Calculated properties

Calculations on CrWB₂ (#38) with SevenNet-l3i5 (machine-learned potential) yield a unit cell volume of 76.26 Å³, a number of formula units Z of 2 and a volume per atom of 9.533 Å³. Calculations on Sr₂GeAs₄ (#122) with r2SCAN+rVV10 yield a unit cell volume (28 atoms) of 761.3 Å³. With r2SCAN+U, we obtain for MnPoO₃ (#62) a unit cell volume (20 atoms) of 262.4 Å³. With DFT-LDA, we obtain for In₃GaSb₄Se₄ (#8) a unit cell volume (24 atoms) of 740.5 Å³ and a volume per atom of 30.85 Å³. Calculations on Ta₂W₂O₁₁ (#166) with GGA-PBE yield a unit cell volume (hexagonal axes) of 751.1 Å³ and a number of formula units Z of 3. Calculations on CsBi₂Br₇ (#2) with r2SCAN+rVV10 yield a unit cell volume (20 atoms) of 716.0 Å³. With GGA-PBEsol, we obtain for HfMoSi (#62) a unit cell volume (12 atoms) of 194.0 Å³. Calculations on MnPtO₃ (#148) with r²SCAN yield a unit cell volume (hexagonal axes, 30 atoms) of 340.1 Å³. Calculations on VWO₅ (#38) with PET-OMat-S (machine-learned potential) yield a unit cell volume of 186.1 Å³, a number of atoms in the cell of 14 and a volume per atom of 13.29 Å³. With PET-OMat-S (machine-learned potential), we obtain for Zn₂Hg₂STe₃ (#8) a unit cell volume (16 atoms) of 491.0 Å³. With GGA-PBEsol, we obtain for Zr₂Co₂Al (#71) a unit cell volume of 155.2 Å³ and a number of atoms in the cell of 10. With GGA-PBEsol, we obtain for Ga₄N₃As (#156) a unit cell volume (8 atoms) of 110.0 Å³.